[r²SCAN] tetragonal Rh₅TiSc₂B₂ [P4/mbm], neutral V_Ti, Ti-rich: unrelaxed formation energy = 3.31 eV, change of net moment = 0.0 μB
[r2SCAN+rVV10 with HSE06 band edges] cubic NbAu₃Te₄ [P-43m], Teᵢ, in the growth that favours it most: formation energy with Fermi level in mid gap = 2.22 eV
[the RPA on the bulk modulus (on r2SCAN's orbitals)] alpha-ThSi2-type LaGe2 [I41/amd]: bulk modulus by the RPA = 75.9 GPa
[r2SCAN+rVV10] Cu₃Ge(001)/MgCN₂(01-12): shortest distance across = 2.15 Å, interface dipole = 0.983 eV
[PET-OMat-S (machine-learned potential)] rhombohedral AlFe₃Mn₂S₈ [R-3m] (remark: without LO-TO splitting): highest zone-center phonon frequency = 385 cm⁻¹
[r2SCAN+rVV10 with HSE06 band edges] CaTiO₃(010)/TiO₂(101) (I4₁/amd), coincidence cell 3: valence offset (film less substrate) = 1.39 eV, conduction offset (film less substrate) = 1.72 eV
[r²SCAN] Ag3PdSc3O8 [C2/m]: bulk modulus = 104 GPa
[r²SCAN] TiCu4ZnIn2 [P4/mmm]: shear modulus = 41.2 GPa, Young's modulus = 111 GPa, Poisson ratio = 0.34, density = 8.35 g/cm³, hydrostatic bulk modulus = 119 GPa, universal anisotropy index = 2.1
[r2SCAN+rVV10] V(111)/Sb₂TeSe₂(0001) (remark: this method failed a lab check: work of separation): work of separation = 2.49 J/m²
[r²SCAN] monoclinic InSr₈Ba₂ [C2/m]: theoretical band gap = 0.00 eV
[r2SCAN with HSE06 band edges] rhombohedral KZn₂BO₃Cl₂ [R32], N_O: transition level above valence band (0/-1) = 3.11 eV, transition level below conduction band (0/-1) = 2.48 eV
[vdW-DF-C09] tetragonal Zn₂AuYGe [I4mm]: volume = 18.4 Å³ per atom